DFT results

Task: estimate the r²SCAN result for Ba2AgAu (P21/m).
Answer: G-modulus 12.5 GPa, modulus of elasticity in tension 32.6 GPa, Poisson coefficient 0.31, ρ_calc 6.91 g cm⁻³, inverse volume compressibility 28.3 GPa and universal anisotropy index A^U 0.22